TlFeCrS₃ in P2₁/m
functional: r²SCAN
E_hull: 23 meV per atom
atomisation energy per atom: 3.93 eV per atom
total density of states (TDOS) at E_F: 0.13 per eV per atom
band-structure Sommerfeld coefficient γ_band: 1.80 mJ/(mol K²)
D_calc: 5.38 g/cm3
SOC-corrected formation energy: -0.717 eV per atom

ZrCrB₂ in Amm2
functional: r²SCAN
E_hull: 276 meV per atom
atomisation energy per atom: 5.91 eV per atom
total density of states (TDOS) at E_F: 0.09 per eV per atom
band-structure Sommerfeld coefficient γ_band: 0.80 mJ/(mol K²)
D_calc: 6.31 g/cm3

Ti₄CoSb₂ in I4/mcm
functional: r²SCAN
E_hull: 49 meV per atom
atomisation energy per atom: 4.58 eV per atom
total density of states (TDOS) at E_F: 0.45 per eV per atom
band-structure Sommerfeld coefficient γ_band: 7.49 mJ/(mol K²)
D_calc: 6.36 g/cm3
SOC-corrected formation energy: -0.504 eV per atom

FePd₈Ga₂ in C2/m
functional: r²SCAN
E_hull: 48 meV per atom
atomisation energy per atom: 4.30 eV per atom
total density of states (TDOS) at E_F: 0.46 per eV per atom
band-structure Sommerfeld coefficient γ_band: 12.0 mJ/(mol K²)
D_calc: 10.8 g/cm3

tricopper silicide (Cu3Si) in Pmm2
functional: r²SCAN
E_hull: 75 meV per atom
atomisation energy per atom: 4.09 eV per atom
total density of states (TDOS) at E_F: 0.26 per eV per atom
band-structure Sommerfeld coefficient γ_band: 2.40 mJ/(mol K²)
D_calc: 7.76 g/cm3

La₂Pd₄ZnAs₃ in P4̄m2
functional: r²SCAN
E_hull: 65 meV per atom
atomisation energy per atom: 4.41 eV per atom
total density of states (TDOS) at E_F: 0.46 per eV per atom
band-structure Sommerfeld coefficient γ_band: 10.8 mJ/(mol K²)
D_calc: 8.51 g/cm3

Sr₃Pt in Cmcm
functional: r²SCAN+rVV10
E_hull: 21 meV per atom
atomisation energy per atom: 3.50 eV per atom
total density of states (TDOS) at E_F: 0.42 per eV per atom
band-structure Sommerfeld coefficient γ_band: 4.00 mJ/(mol K²)
D_calc: 5.08 g/cm3
SOC-corrected formation energy: -0.482 eV per atom

Sr3MgZn in Cmcm
functional: r²SCAN
E_hull: 59 meV per atom
atomisation energy per atom: 1.77 eV per atom
total density of states (TDOS) at E_F: 0.80 per eV per atom
band-structure Sommerfeld coefficient γ_band: 9.40 mJ/(mol K²)
D_calc: 3.12 g/cm3

Y₄PtAg₃ in P4/mmm
functional: r²SCAN
E_hull: 19 meV per atom
atomisation energy per atom: 4.41 eV per atom
total density of states (TDOS) at E_F: 0.62 per eV per atom
band-structure Sommerfeld coefficient γ_band: 11.60 mJ/(mol K²)
D_calc: 7.86 g/cm3
SOC-corrected formation energy: -0.562 eV per atom

Zr4SbN2S in P-6m2
functional: r²SCAN
E_hull: 110 meV per atom
atomisation energy per atom: 6.26 eV per atom
total density of states (TDOS) at E_F: 0.31 per eV per atom
band-structure Sommerfeld coefficient γ_band: 5.92 mJ/(mol K²)
D_calc: 7.00 g/cm3
SOC-corrected formation energy: -1.535 eV per atom

La₂Mg₄NiRh in Amm2
functional: r²SCAN
E_hull: 0.0 meV per atom
atomisation energy per atom: 3.45 eV per atom
total density of states (TDOS) at E_F: 0.64 per eV per atom
band-structure Sommerfeld coefficient γ_band: 12.08 mJ/(mol K²)
D_calc: 4.91 g/cm3

Hf₅Rh₄Cu in P4/mmm
functional: r²SCAN
E_hull: 58 meV per atom
atomisation energy per atom: 6.48 eV per atom
total density of states (TDOS) at E_F: 0.77 per eV per atom
band-structure Sommerfeld coefficient γ_band: 18.2 mJ/(mol K²)
D_calc: 13.26 g/cm3
SOC-corrected formation energy: -0.741 eV per atom

Ta₆W₅Ru in Immm
functional: r²SCAN
E_hull: 2 meV per atom
atomisation energy per atom: 8.01 eV per atom
total density of states (TDOS) at E_F: 0.48 per eV per atom
band-structure Sommerfeld coefficient γ_band: 13.6 mJ/(mol K²)
D_calc: 17.55 g/cm3
SOC-corrected formation energy: -0.192 eV per atom

HfTiC in Pmmn
functional: r²SCAN
E_hull: 63 meV per atom
atomisation energy per atom: 6.92 eV per atom
total density of states (TDOS) at E_F: 0.55 per eV per atom
band-structure Sommerfeld coefficient γ_band: 3.93 mJ/(mol K²)
D_calc: 8.90 g/cm3
SOC-corrected formation energy: -0.706 eV per atom

TaNb6Mo in Cmmm
functional: r²SCAN
E_hull: 25 meV per atom
atomisation energy per atom: 6.55 eV per atom
total density of states (TDOS) at E_F: 1.17 per eV per atom
band-structure Sommerfeld coefficient γ_band: 22.00 mJ/(mol K²)
D_calc: 9.80 g/cm3
SOC-corrected formation energy: -0.027 eV per atom

Ca3PtAl3Ge2 in P-62m
functional: r²SCAN
E_hull: 6 meV per atom
atomisation energy per atom: 4.19 eV per atom
total density of states (TDOS) at E_F: 0.31 per eV per atom
band-structure Sommerfeld coefficient γ_band: 6.66 mJ/(mol K²)
D_calc: 4.94 g/cm3
SOC-corrected formation energy: -0.802 eV per atom